Within r2SCAN shifted to the HSE06 gap, Cr1 K1 S4 Zr1 (Pm) is found to have a computed onset above band gap of 0.18 eV, an onset of direct absorption at 10 per μm of 2.48 eV, a direct absorption at 589 nm of 0.60 per μm and an efficiency of an ideal solar cell 0.5 μm thick by direct absorption of 19.4 %.

Ba1 Pd1 Se2 (Cmcm) was studied in r2SCAN+rVV10 shifted to the HSE06 gap, where its computed onset above band gap equals 0.54 eV, its onset of direct absorption at 10 per μm equals 2.32 eV, its direct absorption at 589 nm equals 7.7 per μm and its efficiency of an ideal solar cell 0.5 μm thick by direct absorption equals 20.5 %.

Within r2SCAN+rVV10 shifted to the HSE06 gap, Au1 Ba1 La1 S1 Se2 (Cmcm) is found to have a computed onset above band gap of 0.34 eV, an onset of direct absorption at 10 per μm of 3.01 eV, a direct absorption at 589 nm of 0.00 per μm and an efficiency of an ideal solar cell 0.5 μm thick by direct absorption of 12.2 %.

Within r2SCAN shifted to the HSE06 gap, Cu2CdSiSe4 (I-42m) is found to have a computed onset above band gap of 0.04 eV, an onset of direct absorption at 10 per μm of 2.70 eV, a direct absorption at 589 nm of 4.6 per μm and an efficiency of an ideal solar cell 0.5 μm thick by direct absorption of 29.9 %.

As2 Rb1 Se4 (P-1) was studied in r2SCAN+rVV10 shifted to the HSE06 gap, where its computed onset above band gap equals 0.35 eV, its onset of direct absorption at 10 per μm equals 2.26 eV, its direct absorption at 589 nm equals 0.00 per μm and its efficiency of an ideal solar cell 0.5 μm thick by direct absorption equals 15.4 %.

Within r2SCAN shifted to the HSE06 gap, BiGaCr2S6 (P21/m) is found to have a computed onset above band gap of 0.31 eV, an onset of direct absorption at 10 per μm of 2.53 eV, a direct absorption at 589 nm of 0.00 per μm and an efficiency of an ideal solar cell 0.5 μm thick by direct absorption of 15.8 %.

Within r2SCAN shifted to the HSE06 gap, chromium sesquisulfide (P-31c) is found to have a computed onset above band gap of 0.00 eV, an onset of direct absorption at 10 per μm of 1.77 eV, a direct absorption at 589 nm of 22 per μm and an efficiency of an ideal solar cell 0.5 μm thick by direct absorption of 33.2 %.

Ag1 Hg1 O4 P1 (Fdd2) was studied in r2SCAN shifted to the HSE06 gap, where its computed onset above band gap equals 0.67 eV, its onset of direct absorption at 10 per μm equals 4.39 eV, its direct absorption at 589 nm equals 0.00 per μm and its efficiency of an ideal solar cell 0.5 μm thick by direct absorption equals 9.3 %.

Bi1 Ga1 Se3 (P2_1/m) was studied in r2SCAN+rVV10 shifted to the HSE06 gap, where its computed onset above band gap equals 0.77 eV, its onset of direct absorption at 10 per μm equals 2.37 eV, its direct absorption at 589 nm equals 5.7 per μm and its efficiency of an ideal solar cell 0.5 μm thick by direct absorption equals 13.7 %.

Within r2SCAN+U shifted to the HSE06 gap, Ca2 Co1 Ir1 O6 (P-1) is found to have a computed onset above band gap of 0.09 eV, an onset of direct absorption at 10 per μm of 1.64 eV, a direct absorption at 589 nm of 40 per μm and an efficiency of an ideal solar cell 0.5 μm thick by direct absorption of 29.7 %.

Ba4PCl5 (Immm) was studied in r2SCAN+rVV10 shifted to the HSE06 gap, where its computed onset above band gap equals 0.06 eV, its onset of direct absorption at 10 per μm equals 3.11 eV, its direct absorption at 589 nm equals 0.00 per μm and its efficiency of an ideal solar cell 0.5 μm thick by direct absorption equals 14.0 %.

Within r2SCAN+U+rVV10 shifted to the HSE06 gap, FrFe2Cl6 (C2) is found to have a computed onset above band gap of 0.86 eV, an onset of direct absorption at 10 per μm of 3.48 eV, a direct absorption at 589 nm of 0.17 per μm and an efficiency of an ideal solar cell 0.5 μm thick by direct absorption of 8.9 %.

Ag1 H6 Pt1 Tl1 (P312) was studied in r2SCAN shifted to the HSE06 gap, where its computed onset above band gap equals 1.59 eV, its onset of direct absorption at 10 per μm equals 3.35 eV, its direct absorption at 589 nm equals 0.00 per μm and its efficiency of an ideal solar cell 0.5 μm thick by direct absorption equals 1.4 %.

Within r2SCAN shifted to the HSE06 gap, In2 O5 Zn2 (R3m) is found to have a computed onset above band gap of 0.11 eV, an onset of direct absorption at 10 per μm of 3.41 eV, a direct absorption at 589 nm of 0.00 per μm and an efficiency of an ideal solar cell 0.5 μm thick by direct absorption of 10.9 %.

La3YCu2O8 (P4mm) was studied in r2SCAN shifted to the HSE06 gap, where its computed onset above band gap equals 0.87 eV, its onset of direct absorption at 10 per μm equals 3.11 eV, its direct absorption at 589 nm equals 0.00 per μm and its efficiency of an ideal solar cell 0.5 μm thick by direct absorption equals 3.4 %.

Co1 O24 P6 Sb2 V3 (P1) was studied in r2SCAN+U shifted to the HSE06 gap, where its computed onset above band gap equals 0.02 eV, its onset of direct absorption at 10 per μm equals 1.60 eV, its direct absorption at 589 nm equals 0.00 per μm and its efficiency of an ideal solar cell 0.5 μm thick by direct absorption equals 15.6 %.